When V4Co5 (I4/mmm) is calculated with PET-OMat-S (machine-learned potential), the cell volume V is 207.8 Å³ and the number of formula units Z is 2. When V2NiCu (P4/mmm) is calculated with r²SCAN+SOC, the conventional cell volume (4 atoms) is 47.74 Å³ and the volume per atom is 11.94 Å³. We ran HSE06 hybrid DFT on HfV2O (Cmmm) (remark: doubtful: it relaxed to a cell whose proportions differ from the given one's by over 8%) and found that its volume of the conventional unit cell (8 atoms) is 105.2 Å³. When Ti2Al (I4/mmm) is calculated with DFT (PBEsol), the volume of the unit cell is 97.59 Å³, the number of atoms in the cell is 6 and the volume per atom is 16.27 Å³. We ran DFT (PBEsol) on CoAuSn (I4/mmm) and found that its volume of the conventional unit cell is 200.6 Å³ and its number of atoms in the cell is 12. When NaSi2N3 (Imm2) is calculated with r²SCAN+rVV10, the cell volume V (12 atoms) is 126.8 Å³. When Sc3AsSe2 (C2/m) is calculated with DFT (PBEsol), the unit cell volume (12 atoms) is 236.7 Å³. When Bi2S2ICl (P3m1) is calculated with PET-MAD-S 1.6+D3(BJ) (machine-learned potential), the cell volume V is 362.3 Å³ and the number of formula units Z is 2. We ran DFT-LDA on CaO (P6_3mc) and found that its volume of the unit cell (8 atoms) is 123.1 Å³ and its volume per atom is 15.39 Å³. We ran r²SCAN+rVV10 on YAuTe2 (Cm) and found that its unit cell volume is 477.6 Å³ and its number of formula units Z is 4. We ran PET-OMat-S (machine-learned potential) on CaCo2N2 (I4/mcm) and found that its cell volume V (Z = 4) is 286.3 Å³. We ran MACE-MPA-0 (machine-learned potential) on InVO4 (I4_1/a) and found that its unit cell volume is 275.0 Å³ and its number of formula units Z is 4. When Mg2HgZnSeTe3 (Pm) is calculated with PET-OMat-S (machine-learned potential), the conventional cell volume is 255.3 Å³ and the number of formula units Z is 1. We ran PBE+U on Gd2AuSi3 (Fmmm) and found that its conventional cell volume (Z = 8) is 981.1 Å³. When TiNb2O5 (P-1) is calculated with r²SCAN+U, the cell volume (Z = 4) is 381.1 Å³. When Ti4C3N (Pm-3m) is calculated with MS2, the volume of the unit cell (Z = 1) is 79.51 Å³.